DFT results

(10-1) RbSb$_2$Se$_4$ surface in P-1, #2 by the study of adsorption in HSE06+D4 (starting from r2SCAN+rVV10's structures) → CO adsorption energy (HSE06+D4) -0.28 eV